Calculated properties

1. Ga5P3As2 [I-4m2, #119]: PET-OMat-S (machine-learned potential) unit cell volume 439.8 Å³, number of atoms in the cell 20
2. ZrHf3O2 [Imma, #74]: r2SCAN+D3(BJ)-ATM unit-cell volume (24 atoms) 371.1 Å³
3. BiMg2AsP2 [P1, #1]: GGA-PBEsol unit cell volume 141.9 Å³, number of atoms in the cell 6
4. TlScGa2Br6 [R3]: r2SCAN+rVV10 unit cell volume (hexagonal axes) 991.8 Å³, number of atoms in the cell 30
5. AgZn2MnSe4 [I-42m]: r²SCAN volume of the conventional unit cell (Z = 2) 381.6 Å³, volume per atom 23.85 Å³
6. Sc5NbRu8In2 [P2/m]: MACE-MPA-0 (machine-learned potential) conventional cell volume 265.4 Å³, number of atoms in the cell 16, volume per atom 16.59 Å³
7. Mn3K2P3 [Imm2, #44]: r²SCAN volume of the unit cell (16 atoms) 357.0 Å³
8. wurtzite InN [P63mc]: PBEsol+D3(BJ) cell volume V (Z = 2) 62.39 Å³
9. Na2Hg3S4 [P-1]: r2SCAN+rVV10 unit cell volume (Z = 1) 223.8 Å³, volume per atom 24.87 Å³
10. MoLiO2 [R-3m, #166]: r2SCAN+U cell volume (hexagonal axes, Z = 3) 121.9 Å³, volume per atom 10.16 Å³
11. W2MoO9 [P-3m1]: PET-OMat-S (machine-learned potential) unit cell volume 170.3 Å³, number of formula units Z 1
12. CuAgN [P63/mmc, #194]: PBE+D3(BJ) unit cell volume 76.78 Å³, number of formula units Z 2
13. In3CuP2Te2 [P-4m2, #115]: r2SCAN+rVV10 unit-cell volume (Z = 1) 220.5 Å³
14. BiCaO2I [Cmcm, #63]: GGA-PBE volume of the conventional unit cell 447.6 Å³, number of formula units Z 4, volume per atom 22.38 Å³
15. tungstia [R-3c, #167]: MACE-MPA-0 (machine-learned potential) cell volume (hexagonal axes, 24 atoms) 341.4 Å³
16. HfZn2SiO6 [R3, #146]: WC volume of the conventional unit cell (hexagonal axes, Z = 3) 300.0 Å³
17. MoV11 [Immm, #71]: PET-MAD-S 1.6 (machine-learned potential) volume of the unit cell (Z = 2) 328.3 Å³
18. kesterite CZGeS [I-4, #82]: HSE conventional cell volume 302.9 Å³, number of atoms in the cell 16
19. SbAuNiSn [P3m1, #156]: PET-OMat-S (machine-learned potential) volume of the conventional unit cell (4 atoms) 81.79 Å³, volume per atom 20.45 Å³
20. GaCuPt2 [Cmmm, #65]: rev-vdW-DF2 unit cell volume (Z = 2) 114.8 Å³
21. cubic strontium ferrate(IV): GGA-PBEsol unit cell volume 54.66 Å³, number of formula units Z 1
22. Al2PN [I-42d, #122]: r²SCAN cell volume V 234.4 Å³, number of formula units Z 4
23. AlTiC2 [P4/mmm, #123]: GGA-PBEsol conventional cell volume 39.32 Å³, number of atoms in the cell 4, volume per atom 9.831 Å³
24. CoFeB2 [P21/m, #11]: GGA-PBEsol volume of the conventional unit cell (8 atoms) 61.48 Å³